Calculations on Pd12Fe3Mn [No. 123] with r2SCAN with spin–orbit coupling yield a spin magnetisation of 0.92 T.